When C6NbTa4V in P3m1, trigonal is calculated with PET-MAD-S 1.6 (machine-learned potential), the cell volume V (Z = 1) is 129.4 Å³ and the volume per atom is 10.79 Å³.